Simulation summary

Compound	Space group	Case	Method	Remark	Result
CaAgP	P-62m, No. 189	lithium dopant on a calcium site (LiCa)	hybrid DFT (HSE06)	-	(0/-1) level relative to the valence band maximum 0.02 eV; (0/-1) level's depth below the conduction band minimum 0.13 eV
amorphous Y2O3	-	Sr on Y's site, mean over sites	DFT (r2SCAN)	the same calculation in HSE06 failed its lab check; a learned potential made the glass	(0/-1) level relative to the valence band maximum 0.39 eV
beta-CdP2	P43212	Cd vacancy	r²SCAN with HSE06 band edges	further charges may be stable	(-1/-2) level relative to the valence band maximum 0.84 eV; (-1/-2) level's depth below the conduction band minimum 1.30 eV
Cs2LiScCl6	R-3m	interstitial Cl	r²SCAN+rVV10 with HSE06 band edges	-	(+1/-1) level relative to the valence band maximum 2.04 eV; (+1/-1) level's depth below the conduction band minimum 3.37 eV